Q: What does r2SCAN give for a (101)-oriented CaLaCo4P4 surface (P4/mmm, no. 123) (slab thickness = 7.1 Å)?
A: The electronic density of states near the Fermi level (within about 0.2 eV) is 0.415 states/eV per atom and the maximum local spin moment is 0.000 μ_B.

Q: What does HSE06 give for carborundum (Cm, no. 8) (external pressure of 3 GPa)?
A: The electronic density of states near the Fermi level (within about 0.2 eV) is 0.123 states/eV per atom.

Q: What does PBEsol give for TaRh4Al5 (P4/mmm) (on the lattice of TaNi4Al5)?
A: The electronic density of states near the Fermi level (within about 0.2 eV) is 0.294 states/eV per atom.

Task: estimate the HSE06 result for ScZnIn2 (P4/mmm, no. 123).
Answer: electronic density of states near the Fermi level (within about 0.2 eV) 0.257 states/eV per atom and average electron speed at the Fermi level 9.508 10⁵ m/s

Task: estimate the r²SCAN+rVV10 result for a (110)-oriented NbNiAl2 surface (P4/mmm, no. 123) (slab thickness = 6.0 Å).
Answer: electronic density of states near the Fermi level (within about 0.2 eV) 0.644 states/eV per atom

Q: What does PBEsol give for Ga3NPSb (P3m1, no. 156) (external pressure of 6 GPa) (remark: doubtful)?
A: The electronic density of states near the Fermi level (within about 0.2 eV) is 0.206 states/eV per atom.

Q: What does r²SCAN+D3(BJ) give for CrB-type niobium monoboride (Cmcm, no. 63) (-1.6% equibiaxial strain in (001))?
A: The electronic density of states near the Fermi level (within about 0.2 eV) is 0.213 states/eV per atom, the average electron speed at the Fermi level is 6.360 10⁵ m/s, the ΔE vs. the undeformed cell is 11.54 meV per atom and the average in-plane stress (tensile positive) is -10.55 GPa.

Q: What does rev-vdW-DF2 give for AgCu2Bi4 (R-3m, no. 166)?
A: The electronic density of states near the Fermi level (within about 0.2 eV) is 0.459 states/eV per atom.

Q: What does PBEsol give for TaCuAl (P-62m, no. 189) (at the lattice parameters of TaIrAl)?
A: The electronic density of states near the Fermi level (within about 0.2 eV) is 0.753 states/eV per atom.

Task: estimate the r²SCAN+SOC result for Nb3Ru2Mo2 (R-3m, no. 166).
Answer: electronic density of states near the Fermi level (within about 0.2 eV) 0.869 states/eV per atom

Q: What does HISS give for Ti3Se2 (I4/mmm, no. 139)?
A: The electronic density of states near the Fermi level (within about 0.2 eV) is 0.279 states/eV per atom.

Task: estimate the AM05 result for Mn2FeNi2CoAl2 (P-4m2, no. 115) (at the lattice parameters of Mn2FeIr2CoAl2).
Answer: electronic density of states near the Fermi level (within about 0.2 eV) 0.539 states/eV per atom, electron spin polarization in an energy window around EF 66.21 % and maximum local spin moment 3.043 μ_B

Task: estimate the HSE06 result for Mo2TiSi3 (Amm2, no. 38) (+0.75% uniaxial strain parallel to [010]).
Answer: electronic density of states near the Fermi level (within about 0.2 eV) 0.081 states/eV per atom, ΔE vs. the undeformed cell 0.820 meV per atom and longitudinal stress in uniaxial tension (+) or compression (−) 2.476 GPa

Q: What does vdW-DF-C09 give for epsilon-Ag3Sn (-2% equibiaxial strain in (100))?
A: The electronic density of states near the Fermi level (within about 0.2 eV) is 0.265 states/eV per atom.

Q: What does LAK give for HfNb3Si2Ge2 (Pm, no. 6) (+3.6% [001]/[010] shear strain)?
A: The electronic density of states near the Fermi level (within about 0.2 eV) is 0.498 states/eV per atom.

Q: What does SG4 give for a (11-20)-oriented V2ZnN surface (R-3m, no. 166) (slab thickness = 7.1 Å)?
A: The electronic density of states near the Fermi level (within about 0.2 eV) is 0.702 states/eV per atom.

Task: estimate the MVS result for NiAs-type NbS (P63/mmc).
Answer: electronic density of states near the Fermi level (within about 0.2 eV) 0.666 states/eV per atom and average electron speed at the Fermi level 5.305 10⁵ m/s

Q: What does HSE06 give for the (10-10) surface of Y2ZrN3 (P-3m1) (5.8 Å film)?
A: The electronic density of states near the Fermi level (within about 0.2 eV) is 0.266 states/eV per atom.

Task: estimate the SCAN+rVV10 result for Sc2Cr2CSi2 (C2/m, no. 12) (external pressure of 4 GPa).
Answer: electronic density of states near the Fermi level (within about 0.2 eV) 0.328 states/eV per atom

Task: estimate the GAM result for B1 indium monophosphide.
Answer: electronic density of states near the Fermi level (within about 0.2 eV) 0.584 states/eV per atom and average electron speed at the Fermi level 6.023 10⁵ m/s

Q: What does r2SCAN give for CsCl-type PdLi (Pm-3m)?
A: The electronic density of states near the Fermi level (within about 0.2 eV) is 0.304 states/eV per atom and the average electron speed at the Fermi level is 8.080 10⁵ m/s.

Task: estimate the rVV10 result for Sn2S2SeTe (P3m1) (on the lattice of Zr2S2SeTe).
Answer: electronic density of states near the Fermi level (within about 0.2 eV) 0.351 states/eV per atom

Q: What does SCAN give for W2RuPt (P4/mmm, no. 123) (remark: doubtful)?
A: The electronic density of states near the Fermi level (within about 0.2 eV) is 0.414 states/eV per atom.

Task: estimate the HSE12s result for ZrMoNbN3 (P3m1, no. 156).
Answer: electronic density of states near the Fermi level (within about 0.2 eV) 0.455 states/eV per atom

Q: What does HSEsol give for a (100)-oriented InSnBi surface (I4mm, no. 107) (slab thickness = 5.4 Å) (remark: doubtful)?
A: The electronic density of states near the Fermi level (within about 0.2 eV) is 0.372 states/eV per atom.

Q: What does r²SCAN+SOC give for Pb4HgTeSe4 (I4/m, no. 87)?
A: The electronic density of states near the Fermi level (within about 0.2 eV) is 0.142 states/eV per atom.

Task: estimate the MS2 result for dicalcium cuprate (Immm, no. 71).
Answer: electronic density of states near the Fermi level (within about 0.2 eV) 0.116 states/eV per atom

Task: estimate the r²SCAN+rVV10 result for Sr4Ni3P (Pmm2, no. 25) (at the lattice parameters of Sr4Pt3P).
Answer: electronic density of states near the Fermi level (within about 0.2 eV) 0.531 states/eV per atom

Q: What does AM05 give for HfFeNi6 (P4/mmm, no. 123)?
A: The electronic density of states near the Fermi level (within about 0.2 eV) is 0.551 states/eV per atom, the electron spin polarization in an energy window around EF is -31.18 % and the maximum local spin moment is 2.974 μ_B.

Q: What does PBEsol give for NbTaW2Si2 (Fmm2, no. 42) (at the lattice parameters of HfTaW2Si2)?
A: The electronic density of states near the Fermi level (within about 0.2 eV) is 0.777 states/eV per atom, the free-carrier plasma energy averaged over all directions is 4.181 eV and the ρ0λ averaged over transport directions is 10.78 10⁻¹⁶ Ω m².

Task: estimate the WC result for Sc2SbSe (R-3m, no. 166).
Answer: electronic density of states near the Fermi level (within about 0.2 eV) 0.482 states/eV per atom and average electron speed at the Fermi level 4.836 10⁵ m/s

Q: What does PBEsol give for NiAg (Pmma, no. 51)?
A: The electronic density of states near the Fermi level (within about 0.2 eV) is 1.395 states/eV per atom, the average electron speed at the Fermi level is 2.083 10⁵ m/s, the electron spin polarization in an energy window around EF is -52.84 %, the GH is 39.86 GPa, the E_VRH is 110.3 GPa and the maximum local spin moment is 0.269 μ_B.